AlB4Sc3 in Pmmm by r2SCAN → average Bader volume of Sc 10.1 Å³, average Bader volume of Al 19.1 Å³, average Bader volume of B 12.0 Å³
Br8H2NaPu in P-1 by r2SCAN+rVV10 → average Bader volume of Na 9.3 Å³, average Bader volume of Pu 18.0 Å³, average Bader volume of H 5.5 Å³, average Bader volume of Br 39.0 Å³
B2Mo2Ru5Si in P4/mbm by r2SCAN → average Bader volume of Mo 13.1 Å³, average Bader volume of Ru 14.3 Å³, average Bader volume of Si 9.7 Å³, average Bader volume of B 6.8 Å³
Sc2AgIn5 in Pbam by r2SCAN → average Bader volume of Sc 12.8 Å³, average Bader volume of Ag 22.4 Å³, average Bader volume of In 25.0 Å³
MnO6ScTl2 in P1 by r2SCAN → average Bader volume of Tl 16.1 Å³, average Bader volume of Mn 8.0 Å³, average Bader volume of Sc 8.3 Å³, average Bader volume of O 12.5 Å³
Cs2I4Po in I4/mmm by r2SCAN+rVV10 → average Bader volume of Cs 39.8 Å³, average Bader volume of Po 42.0 Å³, average Bader volume of I 53.2 Å³
BaO12Pu3Rb4 in R-3 by r2SCAN+U → average Bader volume of Rb 23.9 Å³, average Bader volume of Ba 22.5 Å³, average Bader volume of Pu 14.2 Å³, average Bader volume of O 15.4 Å³
AlAu4Ti3 in I4/mmm by r2SCAN → average Bader volume of Ti 10.7 Å³, average Bader volume of Au 23.8 Å³, average Bader volume of Al 7.5 Å³